Calculated properties

## ordered YMg₀.₅Zn₀.₅ (P4/mmm)
r²SCAN results
magnetization M: 0.1 μ_B/atom

## MnPtF6 (R-3), +3% uniaxial strain along [11-20], other dimensions held
HISS results
magnetization M: 0.0 μ_B/atom

## Cu₂SCl (I4̄2d)
r²SCAN results
magnetization M: 0.0 μ_B/atom

## Y₈CN₃ (R3̄m)
r2SCAN+rVV10 results
magnetization M: 0.0 μ_B/atom

## Cd₄GeTe₂Se₄ (Cc)
HSE06+D3 results
magnetization M: 0.0 μ_B/atom

## CuAu-I ordered InGaAs2 (P-4m2)
r²SCAN results
magnetization M: 0.0 μ_B/atom

## AgNi₂IrO₆ (R3)
r2SCAN+U results
magnetization M: 0.2 μ_B/atom

## FeCl₄ (I4̄2m)
r2SCAN+D3(BJ) results
magnetization M: 0.8 μ_B/atom